| Compound | Symmetry | Method | Remark | Result |
|---|---|---|---|---|
| Mg$_3$AgAu$_2$ | #164 | DFT (r2SCAN) | - | volume of the conventional unit cell (Z = 2) 211.6 Å³; volume per atom 17.63 Å³ |
| CoFeS$_4$ | #14 | r2SCAN+rVV10 | - | volume of the conventional unit cell (Z = 2) 165.5 Å³; volume per atom 13.79 Å³ |
| SrNbO2Se | P4/mmm | DFT (LDA) | - | unit cell volume 83.62 Å³; number of formula units Z 1; volume per atom 16.72 Å³ |
| B2 CdAu | - | SevenNet-l3i5 (machine-learned potential) | - | unit-cell volume 39.29 Å³; number of formula units Z 1 |
| VAsSiO | #51 | PET-OMat-S (machine-learned potential) | - | unit cell volume (Z = 2) 120.1 Å³; volume per atom 15.01 Å³ |
| MnNi$_3$S$_4$ | #215 | optB88-vdW | - | unit-cell volume (Z = 1) 135.6 Å³ |
| FeScSrBaO6 | F-43m, no. 216 | hybrid DFT (HSE06) | not the ground state | unit cell volume 490.0 Å³; number of formula units Z 4 |
| inverse perovskite Ba$_3$PbO | #221 | MACE-MPA-0 (machine-learned potential) | - | volume of the unit cell (5 atoms) 169.5 Å³ |
| hcp elemental lithium | #194 | vdW-DF-C09 | - | cell volume V 40.70 Å³; number of atoms in the cell 2 |
| Ba$_2$Sr$_2$P$_2$O | #139 | DFT-PBEsol | - | cell volume V 386.2 Å³; number of atoms in the cell 14; volume per atom 27.59 Å³ |
| Cd$_4$AsPCl$_2$ | #1 | DFT-PBEsol | - | unit-cell volume (Z = 2) 446.3 Å³ |
| TiTa3B2N2 | Pmmn | DFT (r2SCAN) | - | cell volume V 171.0 Å³; number of atoms in the cell 16 |
| In$_2$GaAlSb$_4$ | #6 | optB88-vdW | - | conventional cell volume 264.2 Å³; number of formula units Z 1 |
| Li$_3$MnFe$_4$O$_8$ | #1 | r2SCAN+U | - | unit cell volume (Z = 2) 369.3 Å³ |
| ordered Sn$_{0.125}$Si$_{0.875}$ | #121 | DFT-PBEsol | - | cell volume 345.2 Å³; number of atoms in the cell 16 |
| TiNbCN | C2/m | DFT (r2SCAN) | - | unit-cell volume 167.1 Å³; number of formula units Z 4; volume per atom 10.44 Å³ |
| Cs$_2$MgSnS$_4$ | #121 | MACE-MPA-0 (machine-learned potential) | - | unit-cell volume (Z = 2) 507.9 Å³ |
| Co$_2$Al$_2$Si | #164 | hybrid DFT (HSE06) | - | unit cell volume (Z = 1) 62.46 Å³ |
| Ba$_4$GeSb | #15 | DFT (r2SCAN) | - | unit cell volume 1069 Å³; number of formula units Z 4 |
| PbBiPO$_5$ | #2 | hybrid DFT (HSE06) | - | volume of the unit cell 250.7 Å³; number of atoms in the cell 16 |
| BaMnRuAs2 | P4/mmm | DFT (r2SCAN) | - | volume of the unit cell (Z = 4) 448.8 Å³ |
| LiBaAs | #129 | vdW-DF3-opt1 | - | unit cell volume 153.8 Å³; number of formula units Z 2 |
| Be$_3$Hg$_5$S$_6$Se$_2$ | #156 | DFT-PBEsol | - | conventional cell volume (Z = 1) 345.2 Å³ |
| Ni2ZnAl2 | P-3m1 | DFT (r2SCAN) | - | unit cell volume (5 atoms) 67.56 Å³ |